First-principles data

r²SCAN+D3(BJ)-ATM gives monoclinic NbCl$_5$ in P2$_1$/c, monoclinic a unit cell volume of 709.4 Å³, a number of atoms in the cell of 24 and a volume per atom of 29.56 Å³.

PBE gives tetragonal Hf$_2$Zr$_3$S$_{10}$ in I4/mmm, tetragonal a conventional cell volume of 608.6 Å³ and a number of formula units Z of 2.

PBEsol gives triclinic Cu$_4$Zn$_2$Sn$_2$Se$_7$S in P1, triclinic a unit cell volume of 355.4 Å³, a number of formula units Z of 1 and a volume per atom of 22.21 Å³.

r2SCAN predicts that tetragonal CrZnAl$_2$ in I4/mmm, tetragonal has a conventional cell volume (8 atoms) of 116.9 Å³ and a volume per atom of 14.61 Å³.